Computed values

With DFT (r2SCAN), we obtain for ScNb2Ga2 (space group P4/mbm) a μ_Sc of 0.14 μB and a μ_Nb of 0.15 μB.
With r2SCAN+rVV10, we obtain for Ba₂CuSr (space group Cmcm) a μ_Sr of 0.03 μB.
Calculations on SrCe2PuAs4 (space group P2/m) with r2SCAN+rVV10 yield a μ_Pu of 4.84 μB.
With DFT (r2SCAN), we obtain for Fe₄RhTa (space group F4̄3m) a μ_Ta of -0.60 μB, a μ_Fe of 2.58 μB and a μ_Rh of 0.74 μB.
Calculations on H₂PaTe (space group Pmmn) with DFT (r2SCAN) yield a μ_Pa of 0.70 μB and a μ_Te of -0.04 μB.
With r2SCAN+rVV10, we obtain for AsCu₃F₁₂Tl₂ (space group R3̄m) a μ_Cu of 0.54 μB.
Calculations on CaCuGe₂O₆ (space group C2/c) with DFT (r2SCAN) yield a μ_Cu of 0.66 μB.
With r2SCAN+rVV10, we obtain for CeK₂Pu₂S₆ (space group C2/m) a μ_Ce of 0.74 μB and a μ_Pu of 4.48 μB.
With DFT (r2SCAN), we obtain for GeScY (space group P6̄2m) a μ_Y of 0.40 μB and a μ_Sc of 0.60 μB.
Calculations on Mn2OF3 (space group Cmcm) with r2SCAN+U yield a μ_O of -0.05 μB.
With DFT (r2SCAN), we obtain for NiPd₁₄Te (space group Amm2) a μ_Ni of 1.00 μB.
Calculations on C₁₂H₂₄Ba₂Cl₂N₄NiO₁₈ (space group P1̄) with r2SCAN+U+rVV10 yield a μ_Ni of 1.70 μB.
Calculations on CrMgPd₁₄ (space group P4/mmm) with DFT (r2SCAN) yield a μ_Cr of 3.29 μB.
With DFT (r2SCAN), we obtain for Co₂IrRhSi₂Ti₂ (space group P4̄m2) a μ_Ti of 0.11 μB, a μ_Rh of 0.30 μB, a μ_Ir of 0.23 μB and a μ_Si of 0.04 μB.
With DFT (r2SCAN), we obtain for N₇Si₄SrYb (space group P6₃mc) a μ_Yb of 0.92 μB.
With r2SCAN+rVV10, we obtain for Np₂PuRb₂Te₆ (space group C2/m) a μ_Np of 3.63 μB and a μ_Pu of 4.90 μB.
Calculations on Ce2NpTaN6 (space group P21/c) with DFT (r2SCAN) yield a μ_Ce of 0.45 μB and a μ_Np of 1.12 μB.
With r2SCAN+rVV10, we obtain for NpPuBr5 (space group P21/m) a μ_Np of 3.91 μB and a μ_Pu of 5.24 μB.
With DFT (r2SCAN), we obtain for MnFe3Si4 (space group R3) a μ_Mn of 2.23 μB and a μ_Fe of 1.18 μB.
With DFT (r2SCAN), we obtain for PdSnTi₂ (space group P4/mmm) a μ_Ti of 0.88 μB and a μ_Pd of 0.09 μB.
Calculations on EuCuP (space group P63/mmc) with DFT (r2SCAN) yield a μ_Eu of 6.79 μB and a μ_P of -0.06 μB.
Calculations on HfZrCo2 (space group Cmcm) with DFT (r2SCAN) yield a μ_Hf of -0.20 μB, a μ_Zr of -0.20 μB and a μ_Co of 1.47 μB.
Calculations on MnTi₃ (space group Cmcm) with DFT (r2SCAN) yield a μ_Mn of -3.26 μB.
With r2SCAN+U, we obtain for Ca₄Co₇CuO₂₄Sr₄ (space group Cm) a μ_Cu of -0.52 μB.